First-principles data

When Sb vacancy in SrCaMgSbAs in Cmc21 (in the growth that favours it most) is calculated with r2SCAN+rVV10 with HSE06 band edges, the formation energy with the Fermi level at midgap is 1.50 eV.
When F on O's site in AlTaO4 in C2/m (site 4i at 0.14 0 0.03, in the growth that favours it most) is calculated with r2SCAN with HSE06 band edges, the formation energy with the Fermi level at midgap is -0.73 eV.
We ran r2SCAN with HSE06 band edges on C_As in AgAl3As2Se2 in P-4m2, No. 115 (in the growth regime where the defect forms most readily) and found that its formation energy with the Fermi level at midgap is 1.53 eV.
We ran r2SCAN with HSE06 band edges on C_P in arsenopyrite-type RhP2 in P21/c, No. 14 (4e site at (0.17, 0.12, 0.81), most favorable growth conditions for the defect) and found that its formation energy with the Fermi level at midgap is 2.94 eV.
We ran r2SCAN+rVV10 with HSE06 band edges on La vacancy in rock-salt LaP in Fm-3m (in the growth that favours it most) (remark: further charges may be stable) and found that its formation energy with the Fermi level at midgap is 3.90 eV.
We ran r2SCAN with HSE06 band edges on O vacancy in orthorhombic-I HfO2 in Pbca (site 8c at 0.0 0.02 0.74, in the growth that favours it most) (remark: further charges may be stable) and found that its formation energy with the Fermi level at midgap is -0.77 eV.
We ran r2SCAN with HSE06 band edges on O on N's site in MgGeN2 in I-42d (in equilibrium with the phases into which the crystal would decompose) (remark: further charges may be stable) and found that its formation energy with the Fermi level at midgap is 1.36 eV.
When S_As in Ca5Ga2As6 in Pbam, No. 55 (Wyckoff position 4h (0.16, 0.1, 0.5), at the chemical potential limit most favourable to the defect) is calculated with r2SCAN with HSE06 band edges (remark: further charges may be stable), the formation energy with the Fermi level at midgap is 1.11 eV.
When H_i in AgCd2GaS4 in I-42m, No. 121 (in the growth regime where the defect forms most readily) is calculated with r2SCAN with HSE06 band edges, the formation energy with the Fermi level at midgap is 1.15 eV.
We ran r2SCAN with HSE06 band edges on Sr on Ag's site in AgGeSbO5 in C2/c (in the growth that favours it most) (remark: further charges may be stable) and found that its formation energy with the Fermi level at midgap is 0.32 eV.
We ran r2SCAN+rVV10 with HSE06 band edges on Mg_Cu in BaCu2GeSe4 in P3121, No. 152 (in the growth regime where the defect forms most readily) (remark: further charges may be stable) and found that its formation energy with the Fermi level at midgap is 0.84 eV.
When Sb_Bi in half-Heusler ZrCoBi (in the growth regime where the defect forms most readily) is calculated with r2SCAN with HSE06 band edges, the formation energy with the Fermi level at midgap is -0.06 eV.
We ran r2SCAN with HSE06 band edges on Cl_O in Ge(SO3)2 in P21/c, No. 14 (4e site at (0.3, 0.72, 0.59), most favorable growth conditions for the defect) and found that its formation energy with the Fermi level at midgap is 2.51 eV.
We ran r2SCAN+rVV10 with HSE06 band edges on Ga_i in CuAu-I ordered InGaAs2 in P-4m2, No. 115 (in the growth regime where the defect forms most readily) (remark: further charges may be stable) and found that its formation energy with the Fermi level at midgap is 2.06 eV.
When Vac_O in Mg3ZnO4 in Pm-3m, No. 221 (Wyckoff position 3d (0.5, 0, 0), growth conditions most favorable for the defect) is calculated with r2SCAN with HSE06 band edges (remark: further charges may be stable), the formation energy with the Fermi level at midgap is 2.39 eV.
We ran r2SCAN with HSE06 band edges on P on Al's site in zinc-blende AlP in F-43m (in the growth that favours it most) and found that its formation energy with the Fermi level at midgap is 1.43 eV.
We ran r2SCAN with HSE06 band edges on Al_Si in BaY4Si5O17 in P21/m, No. 11 (2e site at (0.06, 0.25, 0.78), most favorable growth conditions for the defect) (remark: further charges may be stable) and found that its formation energy with the Fermi level at midgap is -0.30 eV.
We ran r2SCAN+rVV10 with HSE06 band edges on O_Se in monoclinic InSe (in the growth regime where the defect forms most readily) and found that its formation energy with the Fermi level at midgap is 0.81 eV.
We ran r2SCAN+rVV10 with HSE06 band edges on Vac_C in C21H14BrClN2 in P-1, No. 2 (2i site, fractional coordinates 0.44, 0.21, 0.17, in equilibrium with the competing phases the host would decompose into) (remark: further charges may be stable) and found that its formation energy with the Fermi level at midgap is 0.87 eV.
When Cl_O in Ag2CdO4 in I41/a, No. 88 (atomic chemical potentials pinned by the products of host decomposition) is calculated with r2SCAN with HSE06 band edges (remark: further charges may be stable), the formation energy with the Fermi level at midgap is 1.54 eV.
When H_i in Ba3CaSi2 in Ibam, No. 72 (in the growth regime where the defect forms most readily) is calculated with r2SCAN with HSE06 band edges, the formation energy with the Fermi level at midgap is 0.59 eV.
When Si_S in Ga2SiS in I-42d, No. 122 (in the growth regime where the defect forms most readily) is calculated with r2SCAN with HSE06 band edges, the formation energy with the Fermi level at midgap is 0.97 eV.
We ran r2SCAN with HSE06 band edges on Mg_Y in double perovskite Sr2YSbO6 (in the growth regime where the defect forms most readily) and found that its formation energy with the Fermi level at midgap is -0.58 eV.
We ran r2SCAN+rVV10 with HSE06 band edges on H_i in Ag2InGaSe4 in I-4, No. 82 (in the growth regime where the defect forms most readily) (remark: further charges may be stable) and found that its formation energy with the Fermi level at midgap is 1.36 eV.
We ran r2SCAN with HSE06 band edges on P vacancy in HgP2 in Pna21 (site 4a at 0.01 0.73 0.15, in the growth that favours it most) (remark: further charges may be stable) and found that its formation energy with the Fermi level at midgap is 1.64 eV.
We ran r2SCAN with HSE06 band edges on N_Si in Ba3Ca2Si2N6 in C2/c, No. 15 (in the growth regime where the defect forms most readily) and found that its formation energy with the Fermi level at midgap is 4.11 eV.
We ran r2SCAN+rVV10 with HSE06 band edges on Cl_S in KCuS in Pnma, No. 62 (in the growth regime where the defect forms most readily) and found that its formation energy with the Fermi level at midgap is 2.52 eV.
We ran r2SCAN with HSE06 band edges on interstitial Mg in Mg3SeS2 in Immm (in the growth that favours it most) (remark: further charges may be stable) and found that its formation energy with the Fermi level at midgap is 1.68 eV.
We ran r2SCAN+rVV10 with HSE06 band edges on C on As's site in LiBaAs in P-6m2 (in the growth that favours it most) and found that its formation energy with the Fermi level at midgap is 2.90 eV.
When Vac_F in AgMgInF6 in P42nm, No. 102 (4c site at fractional coordinates (0.17, 0.17, 0.5), growth optimized for forming this defect) is calculated with r2SCAN with HSE06 band edges (remark: further charges may be stable), the formation energy with the Fermi level at midgap is 1.92 eV.
We ran r2SCAN+rVV10 with HSE06 band edges on interstitial H in In4Se3 in Pnnm (in the growth that favours it most) and found that its formation energy with the Fermi level at midgap is 1.05 eV.
When S_i in Ge3SeS2 in P21/m, No. 11 (in the growth regime where the defect forms most readily) is calculated with r2SCAN+rVV10 with HSE06 band edges (remark: further charges may be stable), the formation energy with the Fermi level at midgap is 1.30 eV.